NbWMn6 in P4/nmm by DFT (r2SCAN) -> maximum local magnetic moment 3.90 μ_B, magnetization 0.00 T, Fermi-level spin polarization magnitude 0.00 %
Fe2GeO5 in P21/c by DFT (r2SCAN) -> maximum local magnetic moment 3.78 μ_B, magnetization 0.00 T, energetic preference for ferromagnetism over the lowest-lying alternative ordering -223.9 meV per magnetic atom